Simulation summary

## Cu2Ni3Pt [P-3m1]
PBEsol+DMFT results
largest lasting moment of a d shell in the paramagnet: 0.325 μB
largest instantaneous moment of a d shell: 1.035 μB
mass enhancement of the quasiparticles: 1.998

## C10H8Br2Cl2N2Pd [P-1]
PBEsol+DMFT results
largest lasting moment of a d shell in the paramagnet: 0.020 μB
largest instantaneous moment of a d shell: 0.823 μB